{"compound": "ZrNi2B2", "space_group": "Cmc2_1", "method": "r²SCAN", "formation energy [eV per atom]": -0.6}
{"compound": "NaCaTmF6", "space_group": "P3", "method": "r²SCAN", "volume [Å³ per atom]": 12}
{"compound": "Sc2HfTe4", "space_group": "Cmmm", "method": "r²SCAN+SOC", "formation energy [eV per atom]": -1.2}
{"compound": "Sr(HSeO3)2", "space_group": "P-1", "method": "r²SCAN+rVV10", "nearest neighbours (H–O) [Å]": 0.99, "nearest neighbours (Se–O) [Å]": 1.66, "nearest neighbours (Sr–O) [Å]": 2.52}